Q: What does EAM (force field) give for CoAl (space group P2_13, no. 198)?
A: The volume of the conventional unit cell is 87.67 Å³ and the number of formula units Z is 4.

Q: What does GFN1-xTB (tight binding) give for GaAl6PAs6 (space group Imm2, no. 44)?
A: The volume of the conventional unit cell is 613.4 Å³ and the number of formula units Z is 2.

Q: What does DFT (PBE) give for GeSiO4 (space group I-4)?
A: The volume of the conventional unit cell is 190.9 Å³, the number of atoms in the cell is 12 and the volume per atom is 15.91 Å³.

Task: estimate the optPBE-vdW result for Sr3Ca3Pt3AgAu2 (space group C2, no. 5).
Answer: volume of the conventional unit cell 638.5 Å³, number of formula units Z 2 and volume per atom 26.60 Å³

Task: estimate the r²SCAN+rVV10 result for MnSnO4 (space group Pnc2).
Answer: volume of the conventional unit cell (Z = 2) 124.8 Å³

Task: estimate the DFT (r2SCAN) result for Ca3SiSe5 (space group R3m).
Answer: volume of the conventional unit cell (hexagonal axes, 81 atoms) 2320 Å³

Q: What does DFT (r2SCAN) give for Ag2CdGeS2Te2 (space group C2)?
A: The volume of the conventional unit cell (16 atoms) is 433.9 Å³.

Q: What does SevenNet-0 (machine-learned potential) give for MgZn2Sb2 (space group C2/m, no. 12)?
A: The volume of the conventional unit cell is 244.6 Å³, the number of formula units Z is 2 and the volume per atom is 24.46 Å³.

Task: estimate the PET-MAD-S 1.6 (machine-learned potential) result for AgSn2 (space group I4/mcm, no. 140).
Answer: volume of the conventional unit cell (12 atoms) 281.4 Å³

Q: What does DFT (r2SCAN) give for Zn3BeAl8O16 (space group P-4m2, no. 115)?
A: The volume of the conventional unit cell (28 atoms) is 254.8 Å³.

Q: What does DFT (PBEsol) give for CsGeBiI6 (space group P-31m, no. 162)?
A: The volume of the conventional unit cell is 820.5 Å³ and the number of formula units Z is 2.

Q: What does hybrid DFT (HSE06) give for Cu2P (space group Fm-3m)?
A: The volume of the conventional unit cell (Z = 4) is 165.2 Å³.